DFT results

[PET-OMAD-S (machine-learned potential)] AlScYN₃ (P3m1, trigonal): unit-cell volume (Z = 1) = 67.25 Å³, volume per atom = 11.21 Å³
[MS-PBEl] SnV₆Sb (Pm3̄, cubic): conventional cell volume (8 atoms) = 119.9 Å³
[rev-vdW-DF2] Sn₈NiRu (I4̄c2, tetragonal): unit-cell volume (Z = 4) = 922.5 Å³, volume per atom = 23.06 Å³
[r2SCAN] Ga₂Cd₃As₂Se₂S (Cm, monoclinic): conventional cell volume = 508.8 Å³, number of atoms in the cell = 20
[r2SCAN+rVV10] YNaCl₄ (P1̄, triclinic): cell volume V = 292.7 Å³, number of atoms in the cell = 12, volume per atom = 24.39 Å³
[OFR2] RhTa₃Hf₂ (R3̄m, rhombohedral): cell volume (hexagonal axes, Z = 3) = 335.6 Å³, volume per atom = 18.64 Å³
[MACE-MPA-0+D3(BJ) (machine-learned potential)] Ga₂ZnSe₄ (Fd3̄m, cubic): cell volume V = 1210 Å³, number of atoms in the cell = 56
[r2SCAN+D3(BJ)-ATM] Sr2PtO4 (Cmmm): volume of the conventional unit cell (14 atoms) = 233.6 Å³
[HSE06] InYGe₂O₇ (C2, monoclinic): unit-cell volume (Z = 2) = 295.5 Å³, volume per atom = 13.43 Å³
[PBEsol] LuLaMgO₄ (I4mm, tetragonal): cell volume = 173.6 Å³, number of atoms in the cell = 14
[r2SCAN] ThMn4Al8 (I4/mmm): unit-cell volume (26 atoms) = 415.5 Å³
[r2SCAN] Ba₄GeNI (I4mm, tetragonal): unit cell volume = 501.8 Å³, number of formula units Z = 2
[r2SCAN] Co₂UGe₂ (I4/mmm, tetragonal): unit cell volume = 160.2 Å³, number of formula units Z = 2
[PBE] AlGa₆InN₈ (P4̄2m, tetragonal): volume of the conventional unit cell (16 atoms) = 193.4 Å³, volume per atom = 12.09 Å³
[OFR2] RhSi₂ (Fm3̄m, cubic): volume of the unit cell (12 atoms) = 179.4 Å³
[optB88-vdW] Cu₂PdY₃ (P4/mmm, tetragonal): unit-cell volume = 126.1 Å³, number of atoms in the cell = 6